## NbMo in R-3m
DFT-r2SCAN results
unit cell volume (hexagonal axes): 103.2 Å³
number of formula units Z: 3
volume per atom: 17.20 Å³